Simulation summary

C12H8AgF6N6P in P-1
functional: r2SCAN+rVV10
formation energy from the elements: -0.50 eV per atom

(BixSb1−x)2S3 (x = 0.375) in Pnma, random-alloy phase
functional: r2SCAN+rVV10
average nearest-neighbor distance d(Bi–S): 2.75 Å
average nearest-neighbor distance d(Sb–S): 2.65 Å

Ca2Ni3RhGa4 in P-4m2
functional: r²SCAN
reflectance at 450 nm: 55 %
reflectance at 550 nm: 64 %
reflectance at 633 nm: 67 %
reflectance at 650 nm: 67 %

SrHgRe2O8 in C2/m
functional: r2SCAN+SOC
spin splitting of the valence band: 0.00 meV
VB spin-splitting coefficient α: 0.00 eV Å
SOC-induced conduction-band spin splitting: 0.00 meV
spin-splitting strength α in the conduction band: 0.00 eV Å